Calculated properties

Task: estimate the MACE-MPA-0 (machine-learned potential) result for Nb8V2Mo (C2/m).
Answer: unit-cell volume (22 atoms) 377.7 Å³

Q: What does r2SCAN meta-GGA give for InSnO3 (P-31m)?
A: The unit cell volume is 172.1 Å³ and the number of atoms in the cell is 10.

Q: What does DFT (PBEsol) give for RuIr (P-6m2)?
A: The unit cell volume (Z = 1) is 27.37 Å³.

Q: What does r²SCAN+rVV10 give for BaSr3N2Cl2 (R3m)?
A: The unit cell volume (hexagonal axes) is 569.5 Å³, the number of formula units Z is 3 and the volume per atom is 23.73 Å³.

Task: estimate the r2SCAN meta-GGA result for Cu3InS4 (I-42m).
Answer: unit-cell volume (Z = 2) 306.1 Å³

Task: estimate the PBE+D3 result for InGaAlSb3 (Cm).
Answer: volume of the conventional unit cell (24 atoms) 763.8 Å³

Task: estimate the PET-OMAD-S+D3(BJ) (machine-learned potential) result for Cd2SbTaAs4 (Pmm2).
Answer: cell volume V (8 atoms) 212.2 Å³

Q: What does DFT (PBEsol) give for NaCl-type SnSe?
A: The unit cell volume (Z = 4) is 209.8 Å³ and the volume per atom is 26.22 Å³.

Q: What does r2SCAN meta-GGA give for Ru4Be3Si (P4/mmm)?
A: The cell volume (8 atoms) is 88.80 Å³.

Task: estimate the DFT (PBEsol) result for Ga3SbAs2 (P3m1).
Answer: volume of the conventional unit cell 149.2 Å³ and number of atoms in the cell 6

Q: What does r2SCAN meta-GGA give for UHf3N4 (R-3m)?
A: The unit cell volume (hexagonal axes) is 295.7 Å³ and the number of atoms in the cell is 24.

Q: What does RPBE give for VCrSi2 (P21)?
A: The unit cell volume is 102.9 Å³ and the number of formula units Z is 2.

Q: What does r²SCAN+rVV10 give for TlAg2LaCl6 (R3)?
A: The unit cell volume (hexagonal axes) is 837.0 Å³, the number of formula units Z is 3 and the volume per atom is 27.90 Å³.

Task: estimate the HSE03+SOC result for Mo3W5 (Im-3m).
Answer: cell volume V 251.5 Å³, number of formula units Z 2 and volume per atom 15.72 Å³

Task: estimate the PET-OMat-S (machine-learned potential) result for Zn4TeO3 (P-43m).
Answer: conventional cell volume (8 atoms) 126.2 Å³ and volume per atom 15.78 Å³

Q: What does r²SCAN+rVV10 give for ordered MgSnAs0.5P1.5 (C2)?
A: The unit-cell volume is 406.4 Å³ and the number of atoms in the cell is 16.

Q: What does r2SCAN meta-GGA give for KBi4O6I (P6/mmm)?
A: The cell volume V (Z = 1) is 309.6 Å³ and the volume per atom is 25.80 Å³.

Q: What does r2SCAN meta-GGA give for Mg2NbCo5B2 (P4/mbm)?
A: The volume of the conventional unit cell (20 atoms) is 223.2 Å³ and the volume per atom is 11.16 Å³.

Q: What does r2SCAN meta-GGA give for LiTbNiSb2 (P4/nmm)?
A: The volume of the conventional unit cell (Z = 2) is 211.9 Å³.

Q: What does r2SCAN meta-GGA give for Ba3Pd2 (P63/mmc)?
A: The unit cell volume (Z = 2) is 359.5 Å³.

Q: What does r2SCAN meta-GGA give for Co2AlSn2 (P-3m1)?
A: The cell volume is 79.09 Å³, the number of atoms in the cell is 5 and the volume per atom is 15.82 Å³.

Task: estimate the DFT (PBEsol) result for Nb2ZrPdSi4 (Pm).
Answer: cell volume 125.9 Å³ and number of atoms in the cell 8

Q: What does r²SCANh give for Ag4SnSe5 (P1)?
A: The unit cell volume (10 atoms) is 272.6 Å³.

Q: What does r2SCAN meta-GGA give for In4AsPBi2 (I-4)?
A: The volume of the conventional unit cell is 516.2 Å³ and the number of formula units Z is 2.

Q: What does HSE06 hybrid DFT give for K3BF6 (Fm-3m)?
A: The unit cell volume is 561.6 Å³, the number of formula units Z is 4 and the volume per atom is 14.04 Å³.

Q: What does DFT (PBEsol) give for AlBP2 (P-4m2)?
A: The unit cell volume (Z = 1) is 62.72 Å³.

Task: estimate the DFT (PBE) result for MgZnO2 (R-3m).
Answer: unit cell volume (hexagonal axes) 118.7 Å³ and number of formula units Z 3

Task: estimate the PET-OMAD-S (machine-learned potential) result for In4As3Sb (R3m).
Answer: cell volume (hexagonal axes) 715.1 Å³ and number of atoms in the cell 24

Q: What does MACE-MPA-0+D3(BJ) (machine-learned potential) give for In2Si2O7 (C2/m)?
A: The unit-cell volume (Z = 2) is 268.9 Å³.

Task: estimate the DFT (PBEsol) result for L12 MnPt3.
Answer: cell volume V 58.10 Å³, number of formula units Z 1 and volume per atom 14.53 Å³

Task: estimate the LAK result for hexagonal TaB2.
Answer: cell volume 27.93 Å³ and number of formula units Z 1

Task: estimate the r2SCAN meta-GGA result for Ag3TeSe (R32).
Answer: cell volume (hexagonal axes) 708.3 Å³ and number of atoms in the cell 30